DFT results

Sr6Se5S (space group C2/m)
functional: r2SCAN+rVV10
principal EFG component V_zz at the S site: 0.029 ×10²¹ V/m²
(V_xx − V_yy)/V_zz at the S site: 0.10
magnitude of e²qQ/h at the S site: 0.049 MHz
max. NQR freq. (S): 0.025 MHz

AgVO3 (space group P21/m, No. 11)
functional: r2SCAN meta-GGA
principal EFG component V_zz at the Ag site: -8.88 ×10²¹ V/m²
(V_xx − V_yy)/V_zz at the Ag site: 0.25
principal EFG component V_zz at the V site: 1.38 ×10²¹ V/m²
(V_xx − V_yy)/V_zz at the V site: 0.78
magnitude of e²qQ/h at the V site: 1.73 MHz
max. NQR freq. (V): 0.348 MHz

Ni2Fe3Nb(PO4)6 (space group R3, No. 146)
functional: r2SCAN+U
principal EFG component V_zz at the Nb site: -0.90 ×10²¹ V/m²
(V_xx − V_yy)/V_zz at the Nb site: 0.00
magnitude of e²qQ/h at the Nb site: 6.94 MHz
max. NQR freq. (Nb): 1.16 MHz

NiRh2Zn4 (space group I4/mmm)
functional: r2SCAN meta-GGA
principal EFG component V_zz at the Ni site: 0.06 ×10²¹ V/m²
(V_xx − V_yy)/V_zz at the Ni site: 0.00
magnitude of e²qQ/h at the Ni site: 0.227 MHz
max. NQR freq. (Ni): 0.113 MHz
principal EFG component V_zz at the Rh site: -3.06 ×10²¹ V/m²
(V_xx − V_yy)/V_zz at the Rh site: 0.96